Simulation summary

Formula	Symmetry	Method	Result
Li4C2PN3	Amm2, no. 38	PET-OMat-S (machine-learned potential)	volume of the unit cell 294.6 Å³; number of atoms in the cell 20
ZrTiO4	I-4m2, no. 119	SevenNet-l3i5 (machine-learned potential)	cell volume V (12 atoms) 159.8 Å³; volume per atom 13.31 Å³
TaCu	P-6m2, no. 187	BLYP	volume of the conventional unit cell (Z = 1) 32.16 Å³
Ca3SiN3	R-3, no. 148	DFT (r2SCAN)	conventional cell volume (hexagonal axes) 644.7 Å³; number of atoms in the cell 42
MoZnAl2	I4/mmm	DFT (r2SCAN)	unit cell volume (Z = 2) 117.0 Å³; volume per atom 14.62 Å³
MgZn4S5	R3m	SevenNet-0 (machine-learned potential)	volume of the unit cell (hexagonal axes) 623.6 Å³; number of formula units Z 3
InGa3O6	R3, no. 146	DFT-PBEsol	volume of the conventional unit cell (hexagonal axes) 312.9 Å³; number of atoms in the cell 30
Eu2Ag2Al	Immm, no. 71	HISS	unit-cell volume (10 atoms) 269.9 Å³
BaB2ZrO6	R-3, no. 148	DFT (r2SCAN)	unit cell volume (hexagonal axes, 30 atoms) 396.7 Å³
O3-NaRhO2	-	WC	volume of the unit cell (hexagonal axes) 130.3 Å³; number of formula units Z 3; volume per atom 10.86 Å³
Mg3InN3	Pnma, no. 62	DFT (r2SCAN)	unit-cell volume (Z = 4) 362.0 Å³
AuSbO2	R-3m, no. 166	DFT-PBEsol	cell volume (hexagonal axes) 192.8 Å³; number of formula units Z 3
LaGa2Al2	Fmmm	BEEF-vdW	unit cell volume (Z = 4) 413.7 Å³
Ag5As	Amm2	DFT (r2SCAN)	volume of the conventional unit cell 212.0 Å³; number of atoms in the cell 12
GeSb2Se2Te2	R3m, no. 160	DFT-PBEsol	unit cell volume (hexagonal axes) 554.8 Å³; number of atoms in the cell 21
Ag2HgI4	P-42m, no. 111	DFT (LDA)	volume of the unit cell 229.8 Å³; number of atoms in the cell 7; volume per atom 32.83 Å³
Ta2W2Mo	Fmm2, no. 42	DFT-PBEsol	cell volume (Z = 4) 326.5 Å³; volume per atom 16.33 Å³
TaNbMoSi6	P2	PET-OMat-S (machine-learned potential)	unit cell volume 128.9 Å³; number of atoms in the cell 9
Ba5Pb3	I4/mcm, no. 140	DFT (r2SCAN)	unit cell volume 1451 Å³; number of formula units Z 4
SiGe	P-3m1, no. 164	RPBE	volume of the conventional unit cell 90.24 Å³; number of formula units Z 2
NbTiSb	P4/nmm, no. 129	r2SCAN+D3(BJ)-ATM	unit cell volume (6 atoms) 112.5 Å³
MoAlB4	P6/mmm, no. 191	DFT (r2SCAN)	unit cell volume (Z = 1) 51.48 Å³
SnF2Br2	Cmmm, no. 65	r2SCAN+D3(BJ)	volume of the conventional unit cell (10 atoms) 275.9 Å³
RbCrGeSe2S2	R3	DFT (r2SCAN)	unit cell volume (hexagonal axes) 1211 Å³; number of formula units Z 6